With r²SCAN+rVV10, we obtain for SnTaF7 [P2_1/m, #11] (remark: has imaginary modes; without LO-TO splitting) a maximum zone-center phonon frequency (no LO-TO splitting) of 669 cm^-1. Calculations on Yb2PdAuSb2 [P-4m2, #115] with DFT-PBEsol (remark: without LO-TO splitting) yield a maximum zone-center phonon frequency (no LO-TO splitting) of 150 cm^-1. With r²SCAN+rVV10, we obtain for BiCuSe2 [Pnma, #62] (remark: without LO-TO splitting) a maximum zone-center phonon frequency (no LO-TO splitting) of 210 cm^-1. Calculations on Ca4GeS5 [I4] with DFT-r2SCAN (remark: without LO-TO splitting) yield a maximum zone-center phonon frequency (no LO-TO splitting) of 258 cm^-1.